Computed values

| formula | theory | grain-boundary segregation free energy ΔG<sub>seg</sub> [eV] | ΔE<sub>seg</sub> (deepest site) [eV] | solute misfit volume [Å3] |
|---|---|---|---|---|
| Ni solute in Ag at 400 K | r2SCAN | -0.191 | -0.306 | -7.26 |